Calculated properties

tetragonal InNi₆Cr (P4/mmm, tetragonal) by r2SCAN → interband imaginary permittivity ε″ at 3 eV 12, interband imaginary permittivity ε″ at 5 eV 6.5
hexagonal Sn₆Nb₆Sc (P6/mmm, hexagonal) by r2SCAN → interband imaginary permittivity ε″ at 0.5 eV 61, interband imaginary permittivity ε″ at 0.75 eV 57, interband imaginary permittivity ε″ at 1 eV 38, interband imaginary permittivity ε″ at 1.25 eV 32, interband imaginary permittivity ε″ at 1.5 eV 31, interband imaginary permittivity ε″ at 2 eV 19